Computed values

We ran r2SCAN meta-GGA on a vacancy–Be defect pair (V_B–Be_B) in h-BN (remark: Be_B–v_B(-4) may not be converged; Be_B–v_B can rearrange into a lower defect; v_B(-3) may not be converged; v_B can rearrange into a lower defect) and found that its binding energy (positive if they attract) (Be_B(-1) + v_B(-3) → Be_B–v_B(-4)) is -1.49 eV.

When La on Al's site next to interstitial O in alpha-Al2O3 (space group R-3c) is calculated with PBE0, the binding energy (positive if they attract) (La_Al(+1) + O_i(+1) → La_Al–O_i(+2)) is 0.57 eV, the binding energy (positive if they attract) (La_Al(0) + O_i(+1) → La_Al–O_i(+1)) is 0.91 eV, the binding energy (positive if they attract) (La_Al(0) + O_i(0) → La_Al–O_i(0)) is 0.73 eV and the binding energy (positive if they attract) (La_Al(0) + O_i(-2) → La_Al–O_i(-2)) is 0.69 eV.

When a Li–Fe defect pair (Li_Ga–Fe_Ga) in beta-Ga2O3 (space group No. 12) is calculated with HSE06 hybrid DFT, the binding energy (positive if they attract) (Fe_Ga(+1) + Li_Ga(+1) → Fe_Ga–Li_Ga(+2)) is 0.06 eV, the binding energy (positive if they attract) (Fe_Ga(0) + Li_Ga(+1) → Fe_Ga–Li_Ga(+1)) is 0.28 eV, the binding energy (positive if they attract) (Fe_Ga(0) + Li_Ga(0) → Fe_Ga–Li_Ga(0)) is 0.24 eV, the binding energy (positive if they attract) (Fe_Ga(0) + Li_Ga(-1) → Fe_Ga–Li_Ga(-1)) is 0.28 eV and the binding energy (positive if they attract) (Fe_Ga(0) + Li_Ga(-2) → Fe_Ga–Li_Ga(-2)) is 0.09 eV.

We ran HSE06 hybrid DFT on a Mg–C defect pair (Mg_Al–C_N) in w-AlN (remark: C_N–Mg_Al(+5) can rearrange into a lower defect; C_N–Mg_Al(+5) may not be converged; C_N(+5) may not be converged) and found that its binding energy (positive if they attract) (C_N(+5) + Mg_Al(0) → C_N–Mg_Al(+5)) is 2.89 eV.

When a La–F defect pair (La_Hf–F_O) in ordered Hf0.5Zr0.5O2 (space group No. 7) (ordered alloy) is calculated with r2SCAN meta-GGA, the binding energy (positive if they attract) (F_O(+1) + La_Hf(0) → F_O–La_Hf(+1)) is 0.19 eV, the binding energy (positive if they attract) (F_O(+1) + La_Hf(-1) → F_O–La_Hf(0)) is 0.33 eV, the binding energy (positive if they attract) (F_O(0) + La_Hf(-1) → F_O–La_Hf(-1)) is 0.33 eV and the binding energy (positive if they attract) (F_O(-1) + La_Hf(-1) → F_O–La_Hf(-2)) is 0.41 eV.

We ran PBE0 on an Y–La defect pair (Y_Hf–La_Hf) in zircon-type HfSiO4 (remark: a lower state of La_Hf–Y_Hf(+1) may be missing) and found that its binding energy (positive if they attract) (La_Hf(+1) + Y_Hf(0) → La_Hf–Y_Hf(+1)) is 0.12 eV.

When a Sc–La defect pair (Sc_Hf–La_Hf) in monoclinic HfO2 is calculated with HSE06 hybrid DFT (remark: the host may rearrange around La_Hf–Sc_Hf(+1); a lower state of La_Hf–Sc_Hf(+1) may be missing; the host may rearrange around La_Hf(+1)), the binding energy (positive if they attract) (La_Hf(+1) + Sc_Hf(0) → La_Hf–Sc_Hf(+1)) is 1.57 eV.

When a Li–Al defect pair (Li_Zn–Al_Ga) in Ga1 In1 O4 Zn1 (space group No. 10) (ordered alloy) is calculated with r2SCAN meta-GGA, the binding energy (positive if they attract) (Al_Ga(0) + Li_Zn(0) → Al_Ga–Li_Zn(0)) is 0.03 eV and the binding energy (positive if they attract) (Al_Ga(0) + Li_Zn(-1) → Al_Ga–Li_Zn(-1)) is 0.03 eV.

When a N–C defect pair (N_O–C_Si) in alpha-quartz SiO2 (space group No. 154) is calculated with r2SCAN meta-GGA, the binding energy (positive if they attract) (C_Si(0) + N_O(0) → C_Si–N_O(0)) is 0.87 eV and the binding energy (positive if they attract) (C_Si(0) + N_O(-1) → C_Si–N_O(-1)) is 0.74 eV.

We ran HSE06 hybrid DFT on a vacancy–Al defect pair (V_O–Al_Ge) in alpha-quartz GeO2 (space group No. 152) and found that its binding energy (positive if they attract) (Fermi level at mid-gap) is 1.19 eV, its binding energy (positive if they attract) (Fermi level at the conduction band's bottom) is -0.37 eV and its binding energy (positive if they attract) (between neutral defects) is 1.76 eV.